Q: What does r²SCAN give for Sr2Ag2TeSF2 (P4mm, No. 99)?
A: The quadrupole coupling size (S) is 2.32 MHz, the highest NQR line (S) is 1.16 MHz, the field gradient Vzz (F) is 0.34 ×10²¹ V/m² and the field gradient's asymmetry (F) is 0.79.

Q: What does r²SCAN give for La3CoAl (C2/m, No. 12)?
A: The quadrupole coupling size (Al) is 4.63 MHz and the highest NQR line (Al) is 1.27 MHz.

Task: estimate the r²SCAN result for SrMgRhZn2 (P4/mmm).
Answer: quadrupole coupling size (Zn) 35.1 MHz and highest NQR line (Zn) 10.5 MHz

Q: What does r2SCAN+rVV10 give for Fr2MoO2S2 (C2/c, No. 15)?
A: The quadrupole coupling size (S) is 5.40 MHz and the highest NQR line (S) is 2.98 MHz.

Task: estimate the r²SCAN result for Zr4VNi4P4 (I4/m, No. 87).
Answer: quadrupole coupling size (V) 2.54 MHz, highest NQR line (V) 0.544 MHz, field gradient Vzz (Ni) 3.06 ×10²¹ V/m², field gradient's asymmetry (Ni) 0.05, quadrupole coupling size (Ni) 12.0 MHz and highest NQR line (Ni) 6.00 MHz

Task: estimate the r2SCAN+rVV10 result for Hf2AsSe2 (R-3m, No. 166).
Answer: quadrupole coupling size (As) 17.0 MHz, highest NQR line (As) 8.52 MHz, field gradient Vzz (Se) 0.38 ×10²¹ V/m² and field gradient's asymmetry (Se) 0.00

Task: estimate the r²SCAN result for SrPdIn (Pbcm, No. 57).
Answer: quadrupole coupling size (Pd) 138 MHz, highest NQR line (Pd) 41.3 MHz, field gradient Vzz (In) -8.19 ×10²¹ V/m², field gradient's asymmetry (In) 0.30, quadrupole coupling size (In) 153 MHz and highest NQR line (In) 25.3 MHz

Q: What does r2SCAN+rVV10 give for C12H17KO (P2_1, No. 4)?
A: The quadrupole coupling size (O) is 8.00 MHz and the highest NQR line (O) is 2.15 MHz.

Task: estimate the r²SCAN result for NiAsTe (P21/c).
Answer: quadrupole coupling size (As) 131 MHz, highest NQR line (As) 66.0 MHz, field gradient Vzz (Te) -15.5 ×10²¹ V/m² and field gradient's asymmetry (Te) 0.86

Task: estimate the r²SCAN result for Sr2CaPt7Al2 (R-3m, No. 166).
Answer: quadrupole coupling size (Ca) 1.87 MHz, highest NQR line (Ca) 0.401 MHz, field gradient Vzz (Al) -3.06 ×10²¹ V/m², field gradient's asymmetry (Al) 0.00, quadrupole coupling size (Al) 10.9 MHz and highest NQR line (Al) 3.26 MHz

Q: What does r²SCAN give for Ti2NiPdCu2Ga2 (P-4m2, No. 115)?
A: The quadrupole coupling size (Ni) is 1.37 MHz, the highest NQR line (Ni) is 0.686 MHz, the field gradient Vzz (Pd) is -0.37 ×10²¹ V/m², the field gradient's asymmetry (Pd) is 0.00, the quadrupole coupling size (Pd) is 5.89 MHz and the highest NQR line (Pd) is 1.77 MHz.

Task: estimate the r²SCAN result for CsBi(CO3)2 (C2/c, No. 15).
Answer: quadrupole coupling size (Bi) 258 MHz, highest NQR line (Bi) 42.9 MHz, field gradient Vzz (C) 3.70 ×10²¹ V/m² and field gradient's asymmetry (C) 0.51

Task: estimate the r²SCAN result for Sr(SCN)2 (C2/c, No. 15).
Answer: quadrupole coupling size (S) 35.7 MHz and highest NQR line (S) 17.9 MHz

Q: What does r²SCAN give for Li2SrTa2O7 (Cmcm, No. 63)?
A: The quadrupole coupling size (Sr) is 18.4 MHz, the highest NQR line (Sr) is 2.98 MHz, the field gradient Vzz (Ta) is -12.7 ×10²¹ V/m², the field gradient's asymmetry (Ta) is 0.13, the quadrupole coupling size (Ta) is 976 MHz and the highest NQR line (Ta) is 209 MHz.

Task: estimate the r²SCAN result for Ca2CuAlO5 (Ima2, No. 46).
Answer: quadrupole coupling size (Cu) 22.3 MHz, highest NQR line (Cu) 11.3 MHz, field gradient Vzz (Al) -1.88 ×10²¹ V/m², field gradient's asymmetry (Al) 0.11, quadrupole coupling size (Al) 6.68 MHz and highest NQR line (Al) 2.00 MHz

Q: What does r²SCAN give for Mn4AuGaN2 (P-6m2, No. 187)?
A: The quadrupole coupling size (N) is 0.253 MHz and the highest NQR line (N) is 0.217 MHz.

Task: estimate the r²SCAN result for CaMg2As2 (P-3m1, No. 164).
Answer: quadrupole coupling size (Mg) 1.26 MHz, highest NQR line (Mg) 0.378 MHz, field gradient Vzz (As) 0.97 ×10²¹ V/m², field gradient's asymmetry (As) 0.00, quadrupole coupling size (As) 7.33 MHz and highest NQR line (As) 3.67 MHz

Task: estimate the r2SCAN+U result for Rb2KNpCl6 (P2_1/c, No. 14).
Answer: quadrupole coupling size (K) 0.473 MHz and highest NQR line (K) 0.267 MHz

Q: What does r2SCAN+rVV10 give for K3Na3CdBr8 (R-3m, No. 166)?
A: The quadrupole coupling size (Na) is 0.531 MHz, the highest NQR line (Na) is 0.271 MHz, the field gradient Vzz (Cd) is 0.93 ×10²¹ V/m² and the field gradient's asymmetry (Cd) is 0.00.

Task: estimate the r²SCAN result for CuZnSb2 (Amm2, No. 38).
Answer: quadrupole coupling size (Zn) 14.5 MHz and highest NQR line (Zn) 4.25 MHz

Q: What does r²SCAN give for Ba2Pt4GaSn3 (P-4m2, No. 115)?
A: The quadrupole coupling size (Ga) is 1.63 MHz and the highest NQR line (Ga) is 0.813 MHz.

Task: estimate the r²SCAN result for PbY2O2 (I4/mmm).
Answer: quadrupole coupling size (O) 0.758 MHz and highest NQR line (O) 0.227 MHz

Task: estimate the r²SCAN result for ZrV2Mn3 (P4/mmm, No. 123).
Answer: quadrupole coupling size (V) 1.08 MHz and highest NQR line (V) 0.232 MHz

Task: estimate the r²SCAN result for CaPd2Au3 (P6/mmm, No. 191).
Answer: quadrupole coupling size (Pd) 85.2 MHz and highest NQR line (Pd) 25.6 MHz